Calculated properties

Compound	Symmetry	Case	Method	Remark	Result
PtPd4CrP	No. 123	-	r2SCAN meta-GGA	-	mean Bader charge (Cr) 1.05 e; mean Bader charge (Pd) -0.11 e; mean Bader charge (Pt) -0.71 e; mean Bader charge (P) 0.10 e
Y6P2TeS3	No. 12	-	r2SCAN meta-GGA	-	wavelength (dip in reflectance) 530 nm; reflectance (dip in reflectance) 12 %
BiScMoO6	P-31c	-	HSE06 hybrid DFT	-	calculated band gap 1.68 eV
BiSeO3Cl	P212121	Al substituting for Se, 1 in 4	HSE06 hybrid DFT	-	substitution energy -2.16 eV
Pt2PdSrGe2	No. 164	-	r2SCAN meta-GGA	-	interband ε2 (0.5 eV) 56; interband ε2 (0.75 eV) 21; interband ε2 (1 eV) 14; interband ε2 (1.25 eV) 12; interband ε2 (1.5 eV) 8.7; interband ε2 (2 eV) 7.8
MgSbO2F	P21/m	-1% uniaxial strain along [001]	r2SCAN+rVV10	-	longest distance from Mg to its first shell of neighbours 2.141 Å; mean transverse strain 0.438 %
C12H17OP	No. 4	-	r2SCAN+rVV10	-	hole mass (along b) 1.9 m_e; hole mass (along a) 4.7 m_e
GaAuBa(110) slab	No. 198	Ba termination above GaAuBa	r2SCAN meta-GGA	-	outer atoms move out from slab middle (Ba) -0.25 Å
CaCdBeSO4F4	No. 119	ion: Mn2+, site: Ca	r2SCAN+U, scaled to measurement	-	energy of Mn²⁺'s emission from r2SCAN+U 2.74 eV
GaIr2Sc	No. 123	-	r2SCAN meta-GGA	metallic, and in good metals electrons carry most of the heat	bulk over shear modulus 2.74; longitudinal sound speed 4.74 km/s; transverse sound speed 2.35 km/s; mean sound speed 2.63 km/s; Debye temperature 318 K; minimum lattice thermal conductivity 0.86 W/(m K)
Ga4BPAs4	No. 44	under biaxial strain of -1% in the (100) plane	HSE06 hybrid DFT	-	lattice constant a 3.842 Å; lattice constant b 3.798 Å; lattice constant c 27.43 Å; density 5.148 g/cm³; mean distance to the nearest neighbour 2.329 Å; shortest distance from Ga to its first shell of neighbours 2.346 Å
cristobalite-type PNO	No. 24	under biaxial strain of -1% in the (010) plane	HSE06 hybrid DFT	-	volume 12.4 Å³ per atom